perovskite SrTaO2N [I4/mcm]
functional: r²SCAN
remark: has imaginary modes; without LO-TO splitting
highest zone-center phonon frequency: 916 cm⁻¹

Ag2MnAlTe4 [I-4]
functional: r²SCAN+rVV10
rms displacement along one axis at 298 K (Ag): 0.178 Å
rms displacement along one axis at 298 K (Mn): 0.150 Å
rms displacement along one axis at 298 K (Al): 0.144 Å
rms displacement along one axis at 298 K (Te): 0.146 Å